[hybrid DFT (HSE06)] Ba₂NdSbO₆ (space group R3̄), Vac_Sb (remark: further charges may be stable; 4f levels left out): transition level above valence band (+3/+1) = 1.73 eV, transition level below conduction band (+3/+1) = 3.99 eV, transition level above valence band (+1/-1) = 2.03 eV, transition level below conduction band (+1/-1) = 3.69 eV, transition level above valence band (-1/-5) = 2.51 eV, transition level below conduction band (-1/-5) = 3.22 eV
[DD-RSH-CAM] TiS2 (space group R-3m), S vacancy (remark: further charges may be stable): transition level above valence band (+2/+1) = 0.72 eV, transition level below conduction band (+2/+1) = 0.02 eV, transition level above valence band (+1/0) = 0.74 eV, transition level below conduction band (+1/0) = 0.00 eV
[r²SCAN with HSE06 band edges] Cu₂ZnGeSe₂S₂ (space group Pmn2₁), F_Se: transition level above valence band (+1/-1) = 0.80 eV, transition level below conduction band (+1/-1) = 0.65 eV
[r²SCAN+rVV10 with HSE06 band edges] ScI3 (space group R-3), Zr on Sc's site: transition level above valence band (+1/0) = 1.92 eV, transition level below conduction band (+1/0) = 1.12 eV, transition level above valence band (0/-1) = 2.63 eV, transition level below conduction band (0/-1) = 0.41 eV
[DD-RSH-CAM] BiCuPtS3 (space group P212121), Mg on Cu's site (remark: further charges may be stable): transition level above valence band (+1/0) = 1.34 eV, transition level below conduction band (+1/0) = 0.00 eV
[PBE0] cubic Y2O3 (space group Ia-3), Ge on Y's site next to N on O's site (remark: Ge_Y–N_O(+5) may not be converged): transition level above valence band (+5/+4) = 0.68 eV
[DD-RSH-CAM] SrY2S4 (space group Cmcm), Zr on Y's site (remark: further charges may be stable): transition level above valence band (+1/0) = 2.37 eV, transition level below conduction band (+1/0) = 0.37 eV
[hybrid DFT (HSE06)] SrAg2SiS4 (space group I222), Cd on Ag's site: transition level above valence band (+1/0) = 1.15 eV, transition level below conduction band (+1/0) = 0.56 eV, transition level above valence band (0/-1) = 1.17 eV, transition level below conduction band (0/-1) = 0.53 eV
[hybrid DFT (HSE06)] α-quartz silica, Ga_Si–Liᵢ complex (remark: Ga_Si–Li_i can rearrange into a lower defect): transition level above valence band (+1/0) = 0.37 eV, transition level below conduction band (+1/0) = 7.42 eV
[r²SCAN with HSE06 band edges] K₄(H₂P₂O₇)₂·H₂O (space group C2/c), Hᵢ: transition level above valence band (+1/-1) = 4.15 eV, transition level below conduction band (+1/-1) = 2.97 eV
[hybrid DFT (HSE06)] o-hafnium oxide (space group Pca2₁), Al_Hf–Sr_Hf complex (remark: the host may rearrange around Al_Hf–Sr_Hf(+3); the host may rearrange around Al_Hf–Sr_Hf(0)): transition level above valence band (+3/0) = 0.44 eV, transition level below conduction band (+3/0) = 5.65 eV
[hybrid DFT (HSE06)] P₂N₆H₁₀S (space group P2₁/c), Cl_S: transition level above valence band (+1/-1) = 2.72 eV, transition level below conduction band (+1/-1) = 2.93 eV
[r²SCAN with HSE06 band edges] high-temperature monoclinic bismuth phosphate, Sn_Bi (remark: further charges may be stable): transition level above valence band (+1/-1) = 2.37 eV, transition level below conduction band (+1/-1) = 2.92 eV
[hybrid DFT (HSE06)] InSbSe (space group Pm), Hᵢ: transition level above valence band (+1/-1) = 0.90 eV, transition level below conduction band (+1/-1) = 0.46 eV
[hybrid DFT (HSE06)] ZnGaAlO₄ (space group Imma), Vac_O, lattice site 8i, frac. coords [0.23, 0.25, 0.02] (remark: further charges may be stable): transition level above valence band (+2/0) = 2.94 eV, transition level below conduction band (+2/0) = 2.16 eV
[hybrid DFT (HSE06)] magnesium scandium selenide spinel, N_Se (remark: further charges may be stable): transition level above valence band (+1/-1) = 0.16 eV, transition level below conduction band (+1/-1) = 1.87 eV
[hybrid DFT (HSE06)] Ba₂MgC₆O₆N₆ (space group R3̄), N_O: transition level above valence band (+2/+1) = 0.76 eV, transition level below conduction band (+2/+1) = 4.94 eV, transition level above valence band (+1/0) = 1.71 eV, transition level below conduction band (+1/0) = 3.99 eV, transition level above valence band (0/-1) = 2.80 eV, transition level below conduction band (0/-1) = 2.90 eV
[r²SCAN with HSE06 band edges] Ba₂Sn (space group Pnma), Na_Ba, 4c position, (x, y, z) = (0.15, 0.25, 0.58): transition level above valence band (0/-1) = 0.01 eV, transition level below conduction band (0/-1) = 0.36 eV
[DD-RSH-CAM] BaDy₂PdO₅ (space group P4/mbm), N_O, 8k site at (0.36, 0.86, 0.26) (remark: 4f levels left out): transition level above valence band (+1/0) = 1.49 eV, transition level below conduction band (+1/0) = 3.64 eV, transition level above valence band (0/-1) = 2.31 eV, transition level below conduction band (0/-1) = 2.82 eV
[hybrid DFT (HSE06)] AgHg₂AlTe₄ (space group I4̄2m), Ni_Al: transition level above valence band (0/-1) = 0.15 eV, transition level below conduction band (0/-1) = 0.82 eV
[hybrid DFT (HSE06)] Ba₂Y(CO₃)₂F₃ (space group Pbcn), Ba_Y (remark: further charges may be stable): transition level above valence band (0/-1) = 0.69 eV, transition level below conduction band (0/-1) = 6.67 eV
[hybrid DFT (HSE06)] amorphous ZrSiO₄, vanadium-on-Zr substitution, mean across sites (remark: this method failed its lab check; a learned potential made the glass): transition level above valence band (+1/0) = 1.87 eV, transition level below conduction band (+1/0) = 3.70 eV, transition level above valence band (0/-1) = 3.14 eV, transition level below conduction band (0/-1) = 2.43 eV, transition level above valence band (-1/-2) = 4.97 eV, transition level below conduction band (-1/-2) = 0.60 eV
[hybrid DFT (HSE06)] HTeO3 (space group Pna21), N on O's site, site 4a at 0.23 0.0 0.68: transition level above valence band (+1/0) = 0.75 eV, transition level below conduction band (+1/0) = 3.21 eV, transition level above valence band (0/-1) = 1.02 eV, transition level below conduction band (0/-1) = 2.94 eV
[DD-RSH-CAM] ordered Ba₀.₇₅Sr₀.₂₅O (space group Cmmm), Hᵢ: transition level above valence band (+1/-1) = 3.78 eV, transition level below conduction band (+1/-1) = 0.94 eV